formula, space group, system, theory, CBM effective mass [m_e]
MoP₂O₇, "Pa3̄, #205", -, r2SCAN+U, 3.50
O1-NiO₂, "P3̄m1, #164", -, r2SCAN+U+rVV10, 0.89
Li₂B₄O₇, "I4₁cd, #110", -, DFT-r2SCAN, 0.69
Rb2Cd2SnTe4, C2/m, -, DFT-PBEsol, 0.26
NaTaO₂, "P6₃/mmc, #194", -, DFT-r2SCAN, 1.30
ScInAlN₃, "P3̄m1, #164", -, DFT-PBEsol, 0.40
Mg5SSeTe3, R3m, "+2.4% uniaxial strain along [1-100], other dimensions held", DFT-r2SCAN, 0.24
SnTaAsO6, P312, -, SOGGA, 0.83